First-principles data

Task: estimate the r²SCAN result for the Sc-Ru-Pd compound Sc2RuPd in P4/mmm (remark: doubtful).
Answer: ⟨v_F⟩ 5.478 10⁵ m/s

Task: estimate the WC result for PtZn2Ga in P4/mmm (remark: doubtful).
Answer: ⟨v_F⟩ 9.748 10⁵ m/s

Task: estimate the TPSS result for ordered Ba0.75Ca0.25 in P4/mmm (remark: doubtful).
Answer: ⟨v_F⟩ 1.948 10⁵ m/s